Computed values

r²SCAN predicts that MgLaAg2 in No. 166 has a volume of the unit cell (hexagonal axes, Z = 3) of 288.6 Å³.
PBE+D3(BJ) predicts that 2H-GaS has a volume of the unit cell (8 atoms) of 172.6 Å³.